compound  symmetry  case  theory  result
ZnCrF5  P21/c, no. 14  -  r2SCAN+U  electron density of states mass 4.9 m_e; effective density of conduction states at 300 K 2.8e+20 per cm³; distance to the next conduction band of its spin 0.00 eV; distance to the conduction bottom of the other spin 1.11 eV; hole mass 16 m_e; hole density of states mass 11 m_e
Pt5S3Se6Te  P3m1, no. 156  neutral Se antisite on the S site (site 3 of 3), supercell size: 45 atoms, reference: pure elements  rVV10  defect formation energy 0.11 eV